Computed values

When Al₅Ir₆Nb (Immm, no. 71) is calculated with r2SCAN, the bulk resistivity times mean free path along the axis where the product is largest is 68.4 ×10⁻¹⁶ Ω m².

When Rh₂SbSr₅ (I4/mcm, no. 140) is calculated with r2SCAN, the bulk resistivity times mean free path along the axis where the product is largest is 57.6 ×10⁻¹⁶ Ω m² and the current spin polarization is -4 %.

When La3YGa4 (P4/mmm) is calculated with r2SCAN, the bulk resistivity times mean free path along the axis where the product is largest is 43.0 ×10⁻¹⁶ Ω m².

We ran r2SCAN on Nb2CoAl3 (P63/mmc) and found that its bulk resistivity times mean free path along the axis where the product is largest is 22.1 ×10⁻¹⁶ Ω m².

When YZrCo8B2 (Cmmm) is calculated with r2SCAN, the bulk resistivity times mean free path along the axis where the product is largest is 26.1 ×10⁻¹⁶ Ω m².

We ran r2SCAN on Ag₂Pd₂Pt (R3̄m, no. 166) and found that its bulk resistivity times mean free path along the axis where the product is largest is 15.1 ×10⁻¹⁶ Ω m² and its current spin polarization is 13 %.

We ran r2SCAN on MoNTa (P4/nmm, no. 129) and found that its bulk resistivity times mean free path along the axis where the product is largest is 80.9 ×10⁻¹⁶ Ω m².

When As₂Ni₉Ti (P4/mmm, no. 123) is calculated with r2SCAN, the bulk resistivity times mean free path along the axis where the product is largest is 35.2 ×10⁻¹⁶ Ω m² and the current spin polarization is 45 %.

When Fe₄GaGe₃ (R3, no. 146) is calculated with r2SCAN, the bulk resistivity times mean free path along the axis where the product is largest is 29.6 ×10⁻¹⁶ Ω m² and the current spin polarization is 51 %.

When Dy₃Ge₃Ru₂ (Cmcm, no. 63) is calculated with r2SCAN, the bulk resistivity times mean free path along the axis where the product is largest is 44.7 ×10⁻¹⁶ Ω m².

When RhTe₄Ti (C2/m, no. 12) is calculated with r2SCAN+rVV10, the bulk resistivity times mean free path along the axis where the product is largest is 165 ×10⁻¹⁶ Ω m².

When CoSiZr₂ (Pmc2₁, no. 26) is calculated with r2SCAN, the bulk resistivity times mean free path along the axis where the product is largest is 37.9 ×10⁻¹⁶ Ω m².

We ran r2SCAN on Ir₆MnNi₂ (P1̄, no. 2) and found that its bulk resistivity times mean free path along the axis where the product is largest is 20.7 ×10⁻¹⁶ Ω m².

We ran r2SCAN on BiC₂GeTi₄ (P6̄m2, no. 187) and found that its bulk resistivity times mean free path along the axis where the product is largest is 43.9 ×10⁻¹⁶ Ω m².

When AlNi₄Si (Pmc2₁, no. 26) is calculated with r2SCAN, the bulk resistivity times mean free path along the axis where the product is largest is 30.2 ×10⁻¹⁶ Ω m².

We ran r2SCAN on As₄CuLa₂Pd₃ (P4̄m2, no. 115) and found that its bulk resistivity times mean free path along the axis where the product is largest is 43.0 ×10⁻¹⁶ Ω m².